Ga4HgMnSe8 (C2, #5) by r²SCAN+rVV10 -> number of electrons in occupied 5d states per Hg atom 9.9, mercury 5d band centre (filled states only, valence band top at zero) -6.35 eV, number of electrons in occupied 3d states per Mn atom 5.3, manganese 3d band centre (filled states only, valence band top at zero) -2.55 eV, number of electrons in occupied 4s states per Ga atom 1.0, gallium 4s band centre (filled states only, valence band top at zero) -7.07 eV
BrCl4Tl (C2/c, #15) by r²SCAN+rVV10 -> number of electrons in occupied 6s states per Tl atom 1.1, thallium 6s band centre (filled states only, valence band top at zero) -6.18 eV, number of electrons in occupied 6p states per Tl atom 1.3, number of electrons in occupied 4p states per Br atom 4.9, bromine 4p band centre (filled states only, valence band top at zero) -1.59 eV, number of electrons in occupied 3p states per Cl atom 5.3
Ba2F6Zn (I4/mmm, #139) by r2SCAN -> number of electrons in occupied 5p states per Ba atom 5.9, barium 5p band centre (filled states only, valence band top at zero) -9.54 eV, number of electrons in occupied 3d states per Zn atom 9.9, zinc 3d band centre (filled states only, valence band top at zero) -3.19 eV, number of electrons in occupied 2p states per F atom 5.8, fluorine 2p band centre (filled states only, valence band top at zero) -2.25 eV
Sr5Ga2Ge (I4/mcm) by r2SCAN -> number of electrons in occupied 4s states per Ga atom 1.5, band center ε_4s − EF of occupied Ga states -5.81 eV, number of electrons in occupied 4p states per Ga atom 3.1, band center ε_4p − EF of occupied Ga states -1.19 eV, number of electrons in occupied 4s states per Ge atom 1.8, band center ε_4s − EF of occupied Ge states -7.49 eV
BiFe6Sc12 (Im-3, #204) by r2SCAN -> number of electrons in occupied 6p states per Bi atom 4.1, band center ε_6p − EF of occupied Bi states -3.39 eV
BiInK2O (P21/m, #11) by r²SCAN+rVV10 -> number of electrons in occupied 3p states per K atom 6.0, potassium 3p band centre (filled states only, valence band top at zero) -14.56 eV, number of electrons in occupied 5s states per In atom 1.0, indium 5s band centre (filled states only, valence band top at zero) -5.40 eV, number of electrons in occupied 5p states per In atom 1.5, indium 5p band centre (filled states only, valence band top at zero) -3.57 eV
C12H7Cl4NO2S (P-1) by r²SCAN+rVV10 -> number of electrons in occupied 2p states per C atom 2.7, carbon 2p band centre (filled states only, valence band top at zero) -4.93 eV, number of electrons in occupied 1s states per H atom 0.6, hydrogen 1s band centre (filled states only, valence band top at zero) -6.09 eV, number of electrons in occupied 2p states per O atom 4.8, oxygen 2p band centre (filled states only, valence band top at zero) -3.85 eV
PZO (Pba2, #32) by r2SCAN -> number of electrons in occupied 2p states per O atom 4.9, oxygen 2p band centre (filled states only, valence band top at zero) -2.06 eV
Rb2Sb2Tl (C2/m, #12) by r²SCAN+rVV10 -> number of electrons in occupied 4p states per Rb atom 6.0, band center ε_4p − EF of occupied Rb states -12.24 eV, number of electrons in occupied 6s states per Tl atom 1.7, band center ε_6s − EF of occupied Tl states -6.02 eV, number of electrons in occupied 6p states per Tl atom 1.7, number of electrons in occupied 5s states per Sb atom 1.7
Y4MgGa12 (Im-3m) by r2SCAN -> number of electrons in occupied 4d states per Y atom 2.2, band center ε_4d − EF of occupied Y states -2.59 eV, number of electrons in occupied 4s states per Ga atom 1.1, band center ε_4s − EF of occupied Ga states -6.26 eV, number of electrons in occupied 4p states per Ga atom 2.1, band center ε_4p − EF of occupied Ga states -3.38 eV
IrNb4S8 (P63/mmc) by r2SCAN -> number of electrons in occupied 5d states per Ir atom 7.5, band center ε_5d − EF of occupied Ir states -3.83 eV, number of electrons in occupied 4d states per Nb atom 4.2, band center ε_4d − EF of occupied Nb states -3.35 eV, number of electrons in occupied 3p states per S atom 4.4, band center ε_3p − EF of occupied S states -4.21 eV
AgCa2S5U (Cmc21, #36) by r2SCAN -> number of electrons in occupied 4d states per Ag atom 9.8, silver 4d band centre (filled states only, valence band top at zero) -3.12 eV, number of electrons in occupied 6d states per U atom 2.7, number of electrons in occupied 5f states per U atom 2.8, uranium 5f band centre (filled states only, valence band top at zero) -1.05 eV, number of electrons in occupied 3p states per S atom 4.8